Simulation summary

- SiC in P-6m2, -1.5% biaxial strain in the (0001) plane, other dimensions held: LDA lowest optical phonon frequency at Γ (imaginary shown as negative) 71.63 cm⁻¹
- HfPtSi in F-43m, no. 216: GGA-PBEsol lowest optical phonon frequency at Γ (imaginary shown as negative) 183.9 cm⁻¹, average electronic part of the relative permittivity 15.31, static refractive index n(0) averaged over directions 3.913, optical birefringence (extraordinary minus ordinary) 0.000